AuPS4 (space group P42/mcm) | PBE | computed least direct gap 1.65 eV
Ta2ReSe6 (tantalum rhenium selenide) (space group Cm, No. 8) | PBE | volume 24 Å³ per atom